Simulation summary

DFT (PBEsol) gives TiPtSi (F-43m) a unit cell volume of 199.7 Å³ and a number of atoms in the cell of 12.
BEEF-vdW gives KBH4 (P42/nmc) a unit cell volume (12 atoms) of 155.3 Å³.
r2SCAN meta-GGA predicts that Na2InAsI6 (R3) has a unit cell volume (hexagonal axes) of 1174 Å³ and a number of atoms in the cell of 30.
HSE06 hybrid DFT gives LaCoIrGe2 (I-4m2) a unit cell volume of 177.7 Å³ and a number of formula units Z of 2.
HSE06+D3 gives C14H14N4O4 (P-1) a unit cell volume (Z = 1) of 339.9 Å³.
r2SCAN meta-GGA predicts that Nb2Rh9Pd (P4/mmm) has a unit cell volume of 172.1 Å³, a number of atoms in the cell of 12 and a volume per atom of 14.34 Å³.
r2SCAN+rVV10 predicts that Pb3SeTe2 (P-3m1) has a unit cell volume of 194.7 Å³ and a number of formula units Z of 1.
MACE-MPA-0 (machine-learned potential) gives strontium hexafluoroplumbate (R-3) a unit cell volume (hexagonal axes, 24 atoms) of 366.6 Å³ and a volume per atom of 15.27 Å³.